Simulation summary

At the PET-OMat-S (machine-learned potential) level, AgNi₃Al₄ in No. 123 shows a unit cell volume of 105.0 Å³ and a number of formula units Z of 1.
According to r2SCAN+U, K₂Ti₄F₁₃ in No. 69 has a unit cell volume (76 atoms) of 1054 Å³ and a volume per atom of 13.87 Å³.
According to DFT-HSE06, ilmenite cadmium metastannate has a volume of the conventional unit cell (hexagonal axes, Z = 6) of 392.2 Å³.
According to r2SCAN+rVV10, RuNiCuAl3 in Cmcm has a unit-cell volume (24 atoms) of 307.7 Å³.
At the DFT-r2SCAN level, Sc₂TiN₂ in No. 166 shows a cell volume V (hexagonal axes) of 197.4 Å³ and a number of atoms in the cell of 15.
At the DFT-PBEsol level, La3Ni7Cu2 in C2/m (remark: doubtful: it relaxed to a cell whose proportions differ from the given one's by over 8%) shows a volume of the unit cell (Z = 2) of 358.1 Å³ and a volume per atom of 14.92 Å³.
At the rVV10 level, C7Br5N in Pc shows a volume of the unit cell (26 atoms) of 522.6 Å³.
According to DFT-PBE, FeNi in No. 62 has a cell volume (8 atoms) of 90.80 Å³ and a volume per atom of 11.35 Å³.
According to DFT (LDA), ScGeSe₃ in No. 148 has a volume of the unit cell (hexagonal axes) of 703.6 Å³ and a number of atoms in the cell of 30.
According to DFT-PBEsol, Sr₄As₃PF₄ in No. 8 (remark: doubtful: it relaxed to a cell whose proportions differ from the given one's by over 8%) has a volume of the unit cell (Z = 2) of 475.3 Å³.
At the DFT-r2SCAN level, KSeO₃ in No. 11 shows a unit-cell volume of 390.6 Å³ and a number of atoms in the cell of 20.
At the PET-MAD-S 1.6+D3(BJ) (machine-learned potential) level, InBN2 in I-42d shows a volume of the unit cell of 151.4 Å³ and a number of formula units Z of 4.
At the MACE-MPA-0 (machine-learned potential) level, Ba₂Y₂O₅ in No. 12 shows a cell volume (Z = 2) of 323.3 Å³ and a volume per atom of 17.96 Å³.
At the DFT-r2SCAN level, Cu₂ZnSnSeSTe₂ in No. 8 shows a cell volume (Z = 2) of 398.5 Å³.
At the DFT (LDA) level, GaInAsSb in C2/m shows a volume of the unit cell of 176.4 Å³ and a number of formula units Z of 2.
At the r2SCAN+rVV10 level, Zn₃SiGe₂P₆ in No. 5 shows a volume of the unit cell (24 atoms) of 464.4 Å³ and a volume per atom of 19.35 Å³.
According to DFT-r2SCAN, Zr₅Al₄ in No. 193 has a unit-cell volume of 357.3 Å³ and a number of atoms in the cell of 18.
At the DFT-r2SCAN level, Ba₂Mn₃CoAs₄ in No. 12 shows a unit cell volume of 909.6 Å³ and a number of atoms in the cell of 40.
At the PET-OMAD-S (machine-learned potential) level, Ba3ZrTi2O9 in P4/mmm shows a conventional cell volume (Z = 1) of 199.2 Å³.
At the DFT (LDA) level, c-titanium disulphide shows a unit cell volume (Z = 16) of 856.6 Å³.
According to DFT-PBEsol, PtCdSi in No. 216 has a unit-cell volume of 222.6 Å³ and a number of formula units Z of 4.
At the DFT-PBE level, CaBe₆ in No. 221 shows a cell volume V of 117.4 Å³, a number of atoms in the cell of 7 and a volume per atom of 16.77 Å³.
According to DFT-r2SCAN, distrontium rhodate in No. 139 has a unit-cell volume of 191.2 Å³ and a number of formula units Z of 2.
According to MACE-MPA-0 (machine-learned potential), Ba₂TaZrO₆ in No. 123 has a volume of the conventional unit cell (10 atoms) of 147.7 Å³.